Computed values

Crystal & Space group & Theory & Result \\
\hline
LuYAl2O6 & Imm2 & r2SCAN+D3(BJ) & unit cell volume 198.4 Å³; number of formula units Z 2; volume per atom 9.921 Å³ \\
Mg2AgPd3Al4 & P1 & SOGGA & unit cell volume 160.2 Å³; number of formula units Z 1 \\
Nb6RhPd & #200 & r2SCAN+rVV10 & unit cell volume (8 atoms) 136.3 Å³; volume per atom 17.04 Å³ \\
SiGe3N4O2 & P1 & SevenNet-0 (machine-learned potential) & unit cell volume (10 atoms) 137.2 Å³; volume per atom 13.72 Å³ \\
CoAg3 & #129 & DFT-r2SCAN & unit cell volume (Z = 12) 752.6 Å³ \\
Ba3SrTe4 & #221 & DFT (LDA) & unit cell volume 314.5 Å³; number of atoms in the cell 8 \\
MoMn7As4 & #99 & DFT-r2SCAN & unit cell volume 181.4 Å³; number of atoms in the cell 12; volume per atom 15.12 Å³ \\
NbVPd2 & #123 & AM05 & unit cell volume (4 atoms) 58.63 Å³ \\
wurtzite zinc sulphide & - & optB88-vdW & unit cell volume 80.24 Å³; number of atoms in the cell 4 \\
PbGeO3 & P-31c & r2SCAN+rVV10 & unit cell volume (20 atoms) 300.2 Å³ \\
Sn2GeAs4 & #112 & r2SCAN+rVV10 & unit cell volume 364.0 Å³; number of formula units Z 2 \\
Ge5Si7 & #156 & MACE-MPA-0 (machine-learned potential) & unit cell volume (12 atoms) 259.4 Å³ \\
GaAlP2 & #115 & PET-OMat-S (machine-learned potential) & unit cell volume (4 atoms) 83.52 Å³ \\
Sn12Ge11TeO48 & #1 & B3LYP & unit cell volume 800.6 Å³; number of atoms in the cell 72; volume per atom 11.12 Å³ \\
Sr23CoNb4O32 & #8 & DFT-r2SCAN & unit cell volume (Z = 2) 2066 Å³ \\
YB2C2 & Pbam & DFT-r2SCAN & unit cell volume (Z = 4) 210.4 Å³; volume per atom 10.52 Å³ \\
AgCuSiS3 & #9 & DFT-HSE06 & unit cell volume (24 atoms) 469.4 Å³ \\
Mg2CdSnO4 & #99 & rev-vdW-DF2 & unit cell volume (Z = 1) 114.4 Å³ \\
aluminum nitride & #225 & DFT-r2SCAN & unit cell volume (8 atoms) 65.64 Å³ \\
ScAl2N3 & #186 & MACE-MPA-0 (machine-learned potential) & unit cell volume 142.6 Å³; number of formula units Z 2; volume per atom 11.88 Å³ \\
Mg2SeTe & #122 & DFT-r2SCAN & unit cell volume 475.4 Å³; number of formula units Z 4 \\
indium tantalate & #30 & DFT-PBEsol & unit cell volume 144.9 Å³; number of formula units Z 2; volume per atom 12.07 Å³ \\
α-Si3N4 & P31c & MACE-MPA-0 (machine-learned potential) & unit cell volume (28 atoms) 298.0 Å³ \\
HfZr & #166 & PET-OMAD-S (machine-learned potential) & unit cell volume (hexagonal axes) 131.3 Å³; number of formula units Z 3 \\